- hexagonal-diamond Ge in P6_3/mmc, #194: PBEsol Voigt–Reuss–Hill shear modulus 46.44 GPa, Young's modulus (Voigt–Reuss–Hill average) 113.0 GPa, single-crystal elastic constant C11 133.4 GPa, single-crystal elastic constant C12 37.41 GPa, single-crystal elastic constant C13 24.93 GPa, single-crystal elastic constant C33 155.5 GPa; vs observed: Ge (Fd-3m): shear modulus = 54.5 GPa (isotropic aggregate from single-crystal elastic data), Young's modulus = 131.9 GPa (298 K)
- Co5Ir2Pt3 in P3m1, #156: PET-OMat-S (machine-learned potential) Voigt–Reuss–Hill shear modulus 80.02 GPa, Young's modulus (Voigt–Reuss–Hill average) 215.1 GPa, single-crystal elastic constant C11 405.0 GPa, single-crystal elastic constant C12 169.7 GPa, single-crystal elastic constant C13 146.7 GPa, single-crystal elastic constant C33 344.5 GPa
- Sn3PbSe2S2 in Cmmm, #65: PBEsol Voigt–Reuss–Hill shear modulus 32.06 GPa, Young's modulus (Voigt–Reuss–Hill average) 81.17 GPa, largest normal-mode wavenumber at the simulation cell's Brillouin-zone center 204.6 cm⁻¹, VRH Poisson's ratio 0.266, polycrystalline longitudinal sound velocity 3.968 km s⁻¹, transverse sound velocity vt of the polycrystalline aggregate 2.240 km s⁻¹
- CoTa8Si3 in P422, #89: SevenNet-l3i5 (machine-learned potential) Voigt–Reuss–Hill shear modulus 65.08 GPa, Young's modulus (Voigt–Reuss–Hill average) 176.9 GPa, largest normal-mode wavenumber at the simulation cell's Brillouin-zone center 431.7 cm⁻¹, energy of mixing ΔE_mix (reference states: Ta2Si and Ta2Co, both in space group I4/mcm) -0.430 meV atom⁻¹, VRH Poisson's ratio 0.359, polycrystalline longitudinal sound velocity 4.676 km s⁻¹